- Fe5Pt6Ge [Immm]: r²SCAN volume of the conventional unit cell (24 atoms) 338.2 Å³, volume per atom 14.09 Å³
- Sn5Ge7 [C2]: MACE-MPA-0 (machine-learned potential) conventional cell volume (24 atoms) 617.9 Å³
- rhombohedral KBiSeTe [#160]: r²SCAN unit cell volume (hexagonal axes, Z = 3) 405.4 Å³
- monoclinic CsBaTe₂ [#12]: HSEsol cell volume V 775.5 Å³, number of atoms in the cell 16
- monoclinic Ge₂Si [#5]: r²SCAN cell volume V 479.5 Å³, number of atoms in the cell 24
- orthorhombic Au₃Bi₃In₂ [#47]: HISS (remark: doubtful: it relaxed to a cell whose proportions differ from the given one's by over 8%) unit cell volume (Z = 1) 193.5 Å³, volume per atom 24.18 Å³
- monoclinic K₃La₃S₃TeSe₂ [#8]: MACE-MPA-0 (machine-learned potential) unit cell volume (24 atoms) 777.4 Å³, volume per atom 32.39 Å³
- HgInAs [C2/m]: WC unit cell volume 277.1 Å³, number of atoms in the cell 12
- monoclinic Si₅GeSb₈ [#6]: GGA-PBEsol cell volume V 441.3 Å³, number of formula units Z 1
- tetragonal PbAl₂HfO₆ [#121]: r²SCAN volume of the unit cell (20 atoms) 205.8 Å³
- cubic Ca₂HgSb [#225]: LDA cell volume (16 atoms) 404.3 Å³
- monoclinic Ir₃Ni₄ [#12]: r²SCAN unit cell volume 170.6 Å³, number of formula units Z 2
- monoclinic ZnMnTe₂ [#8]: GGA-PBE cell volume V (Z = 2) 245.4 Å³, volume per atom 30.67 Å³
- CdPb3S4 [Pm-3m]: LDA unit cell volume (8 atoms) 186.3 Å³
- trigonal PtTe₂O₆F₂ [#147]: rev-vdW-DF2 conventional cell volume 158.2 Å³, number of atoms in the cell 11
- wurtzite InSb [#186]: r²SCAN cell volume (Z = 2) 140.9 Å³, volume per atom 35.24 Å³
- orthorhombic BaLa₂In₂S₇ [#55]: GGA-PBE cell volume V 601.7 Å³, number of formula units Z 2
- CsLi4Cl5 [Pmmn]: GGA-PBE cell volume 461.8 Å³, number of atoms in the cell 20
- beta-SbO₂: SevenNet-0 (machine-learned potential) volume of the conventional unit cell 327.6 Å³, number of atoms in the cell 24
- monoclinic Zn₈ZrSn₁₅O₄₀ [#8]: r²SCANh unit cell volume 1660 Å³, number of formula units Z 2, volume per atom 12.97 Å³
- hexagonal Be₃P₂ [#186]: r²SCAN unit cell volume 132.2 Å³, number of formula units Z 2, volume per atom 13.22 Å³
- CuPt-ordered In₂PAs: GGA-PBEsol conventional cell volume (hexagonal axes) 321.1 Å³, number of formula units Z 3
- tetragonal YbNiRhAs₂ [#129]: r²SCAN unit cell volume 164.8 Å³, number of formula units Z 2
- rhombohedral Ba₂GaAl [#160]: GGA-PBEsol cell volume V (hexagonal axes) 460.9 Å³, number of formula units Z 3
- GeTi3C3Sn [Pm]: GGA-PBEsol unit cell volume 121.2 Å³, number of atoms in the cell 8
- D0c Pt₃Al: EAM (force field) (remark: doubtful) volume of the unit cell (16 atoms) 240.2 Å³, volume per atom 15.01 Å³
- monoclinic Ca₃Cd₂As₄ [#12]: r²SCAN+rVV10 unit-cell volume 428.6 Å³, number of formula units Z 2
- tetragonal Ta₃W₂Pt₅ [#123]: PET-OMAD-S (machine-learned potential) volume of the conventional unit cell (Z = 1) 154.8 Å³, volume per atom 15.48 Å³
- Ac [Fm-3m]: r²SCAN volume of the unit cell (4 atoms) 185.0 Å³
- orthorhombic Rh₂MoWO₁₀ [#25]: GGA-PBEsol (remark: doubtful) cell volume V 157.3 Å³, number of atoms in the cell 14
- GeAs [C2/c]: r²SCAN unit cell volume 2515 Å³, number of atoms in the cell 96
- orthorhombic In₂S₃ [#44]: PET-MAD-S 1.6 (machine-learned potential) volume of the conventional unit cell (Z = 2) 266.3 Å³